Simulation summary

crystal & space group & functional & result \\
\hline
Be2LaH7 & No. 1 & r2SCAN meta-GGA & decomposition energy (negative if stable) 29 meV per atom \\
Zr2NbIn & P4/mmm & r2SCAN meta-GGA & decomposition energy (negative if stable) 42 meV per atom; electronic DOS g(EF) 0.87 per eV per atom \\